DFT results

## Ba2CePaP4 (P2/m)
r2SCAN+rVV10 results
Drude plasma frequency: 1.02 eV
r.m.s. Fermi speed: 1.44 ×10⁵ m/s
ρ0 × λ: 108 ×10⁻¹⁶ Ω m²
plasma frequency along the direction where it is lowest: 0.95 eV
maximum Drude plasma frequency: 1.07 eV
ρ × λ (best axis): 95.2 ×10⁻¹⁶ Ω m²

## MgZr2Ir2 (#127)
DFT (r2SCAN) results
Drude plasma frequency: 4.04 eV
r.m.s. Fermi speed: 4.14 ×10⁵ m/s
ρ0 × λ: 13.6 ×10⁻¹⁶ Ω m²
plasma frequency along the direction where it is lowest: 3.50 eV
maximum Drude plasma frequency: 4.28 eV
ρ × λ (best axis): 12.4 ×10⁻¹⁶ Ω m²

## Cu5Ga3 (#63)
DFT (r2SCAN) results
Drude plasma frequency: 6.96 eV
r.m.s. Fermi speed: 11.2 ×10⁵ m/s
ρ0 × λ: 11.9 ×10⁻¹⁶ Ω m²
plasma frequency along the direction where it is lowest: 6.04 eV
maximum Drude plasma frequency: 7.62 eV
ρ × λ (best axis): 10.0 ×10⁻¹⁶ Ω m²

## ScAgSn (#216)
DFT (r2SCAN) results
Drude plasma frequency: 1.05 eV
r.m.s. Fermi speed: 2.68 ×10⁵ m/s
ρ0 × λ: 126 ×10⁻¹⁶ Ω m²